{"formula": "LaVSn3", "sg": "P6_3/mmc", "xc": "r²SCAN", "unit cell volume [Å³]": 250.1, "number of atoms in the cell": 10}